formula, symmetry, system, theory, result
monoclinic Ba12FeSi3S20, "Pm, No. 6", at 600 K, r²SCAN+rVV10, cubic-to-harmonic force ratio in percent at classical thermal displacements 26; percentage contribution of four-phonon processes to the scattering of heat-carrying phonons 12; percentage of κ_lat carried by phonon coherences 36
Y2NiCoO6, R-3, -, r²SCAN+U, energy above the hull (EAH) 49 meV atom⁻¹; mass density 6.13 g cm⁻³
Fm-3m InTe(110)/Cc Cu2GeSe3(010) stack, -, -, r²SCAN+rVV10, minimum distance across the interface d_min 2.62 Å; dipole-induced potential shift at the interface -0.40 eV
orthorhombic Sr2MnO3, "Immm, No. 71", -0.5% uniaxial strain along [010], SevenNet-0 (machine-learned potential), cell volume per atom 15.7 Å^3/atom
monoclinic Ta3NbC, "C2/m, No. 12", -, r2SCAN, mean Bader effective charge QB of Ta 0.62 e; mean Bader effective charge QB of Nb 0.11 e; mean Bader effective charge QB of C -1.96 e
rhombohedral Li3MnNp3Se8, "R-3m, No. 166", -, r2SCAN, nearest-neighbour Mn–Se distance 2.68 Å; nearest-neighbour Li–Se distance 2.82 Å; nearest-neighbour Np–Se distance 2.88 Å
rhombohedral CuSnS3, "R-3, No. 148", -2.25% uniaxial strain along [0001], rVV10, min. optical phonon freq. at Γ (imag. as negative) 55.03 cm^-1
2H-NbSe2, P63/mmc, -, constrained RPA (on r²SCAN's bands without spin), "on-site exchange interaction J of the frontier d bands in the constrained random-phase approximation 0.20 eV; energy cost of moving an electron between two ions divided by the hopping broadening of its orbitals 0.22; U/W (cRPA, frontier d bands) 0.21; U_cRPA (frontier d bands) 1.2 eV"
monoclinic HgGa2Se2, "C2/m, No. 12", "(010) slab, 3.7 Å film", PBEsol, mean distance to the closest neighbouring atom 2.541 Å; slab thickness between the outermost nuclei 1.982 Å; minimum nearest-neighbour distance 2.330 Å
orthorhombic Cs2LiAs, "Cmcm, No. 63", -, r²SCAN+rVV10 shifted to the HSE06 gap, index of refraction along a at a wavelength of 589 nm 3.09; refractive index n along [010] at λ = 589 nm 3.39; refractive index for 589 nm light polarised parallel to the c-axis 3.25
tetragonal BaCa2Ti2H14, "I4/mmm, No. 139", at 600 K, r2SCAN, a-axis lattice thermal conductivity 3.5 W m-1 K-1; lattice contribution to the b-axis thermal conductivity 3.5 W m-1 K-1; lattice thermal conductivity κl in the c direction 3.9 W m-1 K-1
Au3In2, P-3m1, +1.6% biaxial strain in the (10-10) plane, MACE-MPA-0 (machine-learned potential), strain energy per atom 0.534 meV atom⁻¹; direction-averaged in-plane stress σip (positive for tension) 0.297 GPa